Computed values

Task: estimate the revTPSS result for Co$_3$Fe (#166) (remark: another spin order may be lower).
Answer: net magnetic moment 7.47 μB per formula unit

Q: What does DFT-PBEsol give for ZnCuSi$_2$O$_6$ (#146) (remark: another spin order may be lower)?
A: The magnetic moment per formula unit is 1.0 μB.

Q: What does DFT-r2SCAN give for BaFe$_2$O$_4$ (#173)?
A: The magnetic moment is 0.00 μB per formula unit.

Task: estimate the vdW-DF-cx result for Fe$_2$CrO$_4$ (#74).
Answer: magnetic moment 2.36 μB per formula unit

Q: What does DFT-r2SCAN give for Pd$_3$Te$_2$ (#63)?
A: The magnetic moment is 0.00 μB per formula unit.

Task: estimate the r2SCAN+U result for Mn3Cr2Sb(PO4)6 (P1).
Answer: total magnetic moment 0.00 μB per formula unit

Q: What does DFT-r2SCAN give for LuSF (#194)?
A: The total spin moment is 0.00 μB/formula unit.

Q: What does HSEsol give for Li$_2$HgCl$_4$ (#121)?
A: The total spin moment per formula unit is 0.00 μB.